Computed values

formula; symmetry; system; functional; surface ionization energy [eV]
KNaTe; Pnma; (001) surface, 14.1 Å film; HSE06@PBE; 4.06